Formula; Space group; Method; Result
tetragonal Hg2SnSe4; I-4; r2SCAN+rVV10; "cell volume V 393.7 Å³; number of atoms in the cell 14; volume per atom 28.12 Å³"
TiRh3; Pm-3m; DFT (PBE); "cell volume V 57.12 Å³; number of atoms in the cell 4"
layered Li2MnO3; C2/m; DFT (r2SCAN); "cell volume V (24 atoms) 196.3 Å³; volume per atom 8.180 Å³"
monoclinic Sr2ZrSe4; Cm; DFT (r2SCAN); "cell volume V 4220 Å³; number of atoms in the cell 140"
La2ScInN; P4/mmm; DFT (r2SCAN); "cell volume V 121.3 Å³; number of formula units Z 1; volume per atom 24.26 Å³"
NbV5; C2/m; PET-OMat-S (machine-learned potential); cell volume V (Z = 2) 171.7 Å³
rhombohedral WReC2; R-3m; DFT (r2SCAN); "cell volume V (hexagonal axes, Z = 9) 430.6 Å³; volume per atom 11.96 Å³"
TmMn6Sn6; P6/mmm; DFT (r2SCAN); "cell volume V 248.6 Å³; number of formula units Z 1; volume per atom 19.12 Å³"
rhombohedral CsNa2Bi; R-3m; PET-MAD-S 1.6 (machine-learned potential); "cell volume V (hexagonal axes) 472.9 Å³; number of formula units Z 3; volume per atom 39.41 Å³"
Ti8OsCu2Te; P2/c; HSE06+D3; cell volume V (24 atoms) 361.4 Å³
rhombohedral K4CdP2; R-3m; DFT (r2SCAN); cell volume V (hexagonal axes, 21 atoms) 757.8 Å³
K2HgSiTe4; I-42m; r2SCAN+rVV10; "cell volume V 520.2 Å³; number of atoms in the cell 16"
orthorhombic CuAgGeO3; Pmm2; DFT (PBE); "cell volume V (12 atoms) 161.8 Å³; volume per atom 13.48 Å³"
tetragonal Ag3Zn2Al; P4/mmm; DFT (r2SCAN); cell volume V (Z = 1) 93.96 Å³
orthorhombic Ta2MoSi6; C222; DFT (PBE); cell volume V (Z = 2) 258.3 Å³
Mg3Se2S; Pm; PET-OMAD-S+D3(BJ) (machine-learned potential); "cell volume V 289.0 Å³; number of atoms in the cell 12"
trigonal BaNiCuSi; P-3m1; DFT (r2SCAN); cell volume V (Z = 2) 163.7 Å³
monoclinic Fe2Hf3Si4; C2/m; DFT (PBEsol); "cell volume V 264.8 Å³; number of atoms in the cell 18; volume per atom 14.71 Å³"
Zr4C3N; Pm-3m; DFT (r2SCAN); cell volume V (8 atoms) 102.5 Å³
trigonal CsRbCl2; P-3m1; MACE-MPA-0 (machine-learned potential); "cell volume V 159.8 Å³; number of formula units Z 1"
Ir3Ge2; Cmcm; DFT (r2SCAN); "cell volume V 298.0 Å³; number of atoms in the cell 20; volume per atom 14.90 Å³"
trigonal Sr2Au; P-3m1; hybrid DFT (HSE06); "cell volume V 129.5 Å³; number of formula units Z 1"
InGaS2; P-6m2; PBE+D3(BJ); "cell volume V 189.2 Å³; number of formula units Z 2; volume per atom 23.65 Å³"
orthorhombic Mg2FeScMo2O8; Pmma; hybrid DFT (HSE06); cell volume V (Z = 2) 314.7 Å³